| Formula | Symmetry | Functional | Conventional cell volume [Å³] | Number of formula units Z | Volume per atom [Å³] |
|---|---|---|---|---|---|
| orthorhombic LuAlSi | No. 63 | DFT (r2SCAN) | 220.1 | 4 | 18.34 |